First-principles data

Crystal	Symmetry	Case	Method	Remark	Result	experimental value
chalcopyrite cadmium germanium phosphide	I-42d, tetragonal	-0.5% biaxial strain in the (001) plane	PBEsol	-	wavenumber of the lowest-lying optical phonon at the Brillouin zone centre (negative if imaginary) 59.78 cm⁻¹	-
Co2MnGe	Fm-3m, cubic	-4.5% biaxial strain in the (001) plane, other dimensions held	HSE06	-	wavenumber of the lowest-lying optical phonon at the Brillouin zone centre (negative if imaginary) 241.2 cm⁻¹	-
Sn5S2Se3	R-3m, rhombohedral	on the lattice of Pb5S2Se3	r²SCAN	-	wavenumber of the lowest-lying optical phonon at the Brillouin zone centre (negative if imaginary) -100.1 cm⁻¹	-
MgNiGa	I4mm	-	PBEsol	-	wavenumber of the lowest-lying optical phonon at the Brillouin zone centre (negative if imaginary) 174.0 cm⁻¹	-
Ag4SnBi	P4/mmm	-	r²SCAN	-	wavenumber of the lowest-lying optical phonon at the Brillouin zone centre (negative if imaginary) 40.34 cm⁻¹	-
SrAl4O7 (strontium dialuminate)	C2/c, monoclinic	+2% biaxial strain in the (001) plane	PBEsol	-	wavenumber of the lowest-lying optical phonon at the Brillouin zone centre (negative if imaginary) 95.56 cm⁻¹; ε∞ (isotropic average) 2.832; directionally averaged long-wavelength refractive index 1.683	unstrained SrAl4O7 (C2/c): refractive index 1.614 (at 589 nm, least principal value)
Sr2Cd4AlInSi2	C2	on the lattice of Sr2Zn4AlInSi2	PET-MAD-S 1.6 (machine-learned potential)	-	wavenumber of the lowest-lying optical phonon at the Brillouin zone centre (negative if imaginary) 61.56 cm⁻¹	-
tetragonal lead monoxide	-	+3% biaxial strain in the (110) plane	rVV10	-	wavenumber of the lowest-lying optical phonon at the Brillouin zone centre (negative if imaginary) 75.22 cm⁻¹	-
B20 NiSi	P213	-2.4% uniaxial strain along [001]	PBEsol	-	wavenumber of the lowest-lying optical phonon at the Brillouin zone centre (negative if imaginary) 89.42 cm⁻¹	-
AlMo	Cmcm, orthorhombic	-	PET-MAD-S 1.6 (machine-learned potential)	-	wavenumber of the lowest-lying optical phonon at the Brillouin zone centre (negative if imaginary) -71.74 cm⁻¹	-
WNb3	Pm-3n, cubic	-	r²SCAN	-	wavenumber of the lowest-lying optical phonon at the Brillouin zone centre (negative if imaginary) 97.05 cm⁻¹	-
HgCd3S3Se	Amm2, orthorhombic	-	PET-OMat-S (machine-learned potential)	-	wavenumber of the lowest-lying optical phonon at the Brillouin zone centre (negative if imaginary) 27.43 cm⁻¹	-
TaNiSi	F-43m	-	r²SCAN	-	wavenumber of the lowest-lying optical phonon at the Brillouin zone centre (negative if imaginary) 237.5 cm⁻¹	-
Al3B2As5	Imm2, orthorhombic	-3% biaxial strain in the (100) plane	HSE06	-	wavenumber of the lowest-lying optical phonon at the Brillouin zone centre (negative if imaginary) 77.55 cm⁻¹	-
CrMo2Ti	P4/mmm, tetragonal	-	MACE-MPA-0 (machine-learned potential)	-	wavenumber of the lowest-lying optical phonon at the Brillouin zone centre (negative if imaginary) 129.9 cm⁻¹	-
In5As2Sb3	Imm2, orthorhombic	-1.5% biaxial strain in the (001) plane	r²SCAN	-	wavenumber of the lowest-lying optical phonon at the Brillouin zone centre (negative if imaginary) 36.17 cm⁻¹	-
Hg2GeTe4	I-4	+2.25% shear strain between [001] and [100]	r²SCAN	-	wavenumber of the lowest-lying optical phonon at the Brillouin zone centre (negative if imaginary) 32.23 cm⁻¹	-
AlZr3C	Pm-3m, cubic	-	HISS	-	wavenumber of the lowest-lying optical phonon at the Brillouin zone centre (negative if imaginary) 165.8 cm⁻¹	-
ilmenite-type LiNbO3	R-3	-2% biaxial strain in the (11-20) plane	r²SCAN	-	wavenumber of the lowest-lying optical phonon at the Brillouin zone centre (negative if imaginary) 176.8 cm⁻¹	-
Ir4LaSrGe4	Cmmm, orthorhombic	-	PBEsol	-	wavenumber of the lowest-lying optical phonon at the Brillouin zone centre (negative if imaginary) 72.70 cm⁻¹	-
Au3Ir	Pm-3m, cubic	-	SevenNet-0 (machine-learned potential)	-	wavenumber of the lowest-lying optical phonon at the Brillouin zone centre (negative if imaginary) 50.74 cm⁻¹	-
CoTiGe	P-62m, hexagonal	+3.6% biaxial strain in the (0001) plane	HSE06	doubtful	wavenumber of the lowest-lying optical phonon at the Brillouin zone centre (negative if imaginary) 95.95 cm⁻¹	-
Lu4S4TeSe	C2/m	on the lattice of Y4S4TeSe	r²SCAN	-	wavenumber of the lowest-lying optical phonon at the Brillouin zone centre (negative if imaginary) 31.93 cm⁻¹	-
BeZn2S3	Imm2	at 6 GPa	LDA	-	wavenumber of the lowest-lying optical phonon at the Brillouin zone centre (negative if imaginary) 89.30 cm⁻¹; ε∞ (isotropic average) 6.017; directionally averaged long-wavelength refractive index 2.453	-
KRbCs2F4	P2/m, monoclinic	-	PET-MAD-S 1.6+D3(BJ) (machine-learned potential)	-	wavenumber of the lowest-lying optical phonon at the Brillouin zone centre (negative if imaginary) 43.25 cm⁻¹	-
AlZnY2	P4/mmm, tetragonal	-	PET-OMAD-S (machine-learned potential)	-	wavenumber of the lowest-lying optical phonon at the Brillouin zone centre (negative if imaginary) 112.8 cm⁻¹	-
AlAuGeSe4	I-4, tetragonal	-	PBEsol	-	wavenumber of the lowest-lying optical phonon at the Brillouin zone centre (negative if imaginary) 36.85 cm⁻¹	-
LiTi2IO6	R3	-	PBEsol	-	wavenumber of the lowest-lying optical phonon at the Brillouin zone centre (negative if imaginary) 94.41 cm⁻¹	-
rock-salt InSe	Fm-3m	+2.25% biaxial strain in the (001) plane, other dimensions held	HSE06	-	wavenumber of the lowest-lying optical phonon at the Brillouin zone centre (negative if imaginary) 56.71 cm⁻¹	-
Li2MgCdN2	R3m	-	PBEsol	-	wavenumber of the lowest-lying optical phonon at the Brillouin zone centre (negative if imaginary) 160.5 cm⁻¹	-
Nb2HfO7	Pa-3, cubic	-	PET-OMAD-S+D3(BJ) (machine-learned potential)	-	wavenumber of the lowest-lying optical phonon at the Brillouin zone centre (negative if imaginary) 43.37 cm⁻¹	-
Bi2Be2LiNa	P-3m1, trigonal	-	AM05	-	wavenumber of the lowest-lying optical phonon at the Brillouin zone centre (negative if imaginary) 23.07 cm⁻¹	-